First-principles data

crystal & space group & system & theory & remark & result \\
\hline
Cu2ZnGa & Pmmn & - & DFT (r2SCAN) & - & mean Bader charge (Cu) -0.14 e; mean Bader charge (Zn) 0.19 e; mean Bader charge (Ga) 0.10 e \\
TaPtSe2Te2 & P-3m1 & neutral Se-on-Pt antisite, 24-atom cell, from the pure elements & LAK & doubtful: it includes the strain energy of another functional's geometry & formation energy 2.65 eV \\
ordered CaSe$_{0.5}$S$_{0.5}$ & No. 123 & at 300 kelvin & DFT (r2SCAN) & - & cubic forces at classical thermal displacements percent of harmonic 16; four phonon percent of heat carrying phonons scattering 12; tunnelling percent of conductivity 1 \\
Sc$_4$SiTe$_3$ & No. 139 & - & DFT (r2SCAN) & - & volume 24.4 Å³ per atom \\
Ti3VN5 & Cm & - & DFT (PBEsol) & - & calculated band gap 0.00 eV \\
Y$_6$Ag$_5$Zn & No. 65 & - & DFT (r2SCAN) & - & states at the Fermi level per eV per atom of its element (Y 4d) 0.73; states at the Fermi level per eV per atom of its element (Ag 4d) 0.049; states at the Fermi level per eV per atom of its element (Zn 3d) 0.010 \\
La$_4$In$_2$O & No. 139 & - & MACE-MPA-0 (machine-learned potential) & - & shear modulus (Hill average) 20.88 GPa; Young's modulus (Hill average) 55.19 GPa; elastic constant C11 86.83 GPa; elastic constant C12 36.69 GPa; elastic constant C13 35.07 GPa; elastic constant C33 77.94 GPa \\
BaFe2(PO4)2 & P1 & at 600 K & r²SCAN+U & - & median speed (heat carriers along the best direction) 2.1 km/s; median lifetime (heat carriers along the best direction) 1.9 ps \\